Computed values

At the PET-OMat-S (machine-learned potential) level, CdSiN2 in R-3m shows a cell volume V (hexagonal axes) of 192.6 Å³, a number of atoms in the cell of 12 and a volume per atom of 16.05 Å³.